At the PBEsol level, the point defect Co(Cu) (site 1 of 2) in kesterite-type Cu2ZnSnSe4 (1 in every 8 substituted) (remark: doubtful: the moment doesn't fit the electron count, so bands are partly filled on this k-mesh) shows a computed energy gap between occupied and unoccupied states of 0.000 eV.
According to TM, the point defect v(Sb)[0] (7-fold site) in Mn1 Sb4 Se7 (C2/m, no. 12) (supercell size: 36 atoms) (remark: not the ground state) has a computed energy gap between occupied and unoccupied states of 0.000 eV.
According to LDA, Cd substituting for Hg in HgPo (P3121) (8.33% Cd) has a computed energy gap between occupied and unoccupied states of 0.000 eV.
At the PBEsol level, the point defect Si(P) in Au2 K1 P1 Se4 (I222, no. 23) (1 in every 4 substituted) shows a computed energy gap between occupied and unoccupied states of 0.000 eV.
At the HSE06+D3(BJ) level, As2 Te3 (P-1, no. 2) (remark: doubtful) shows a computed energy gap between occupied and unoccupied states of 0.131 eV.
At the HSE06 level, the point defect Sn(Al) in Al1 As1 (1 in every 27 substituted) shows a computed energy gap between occupied and unoccupied states of 0.000 eV.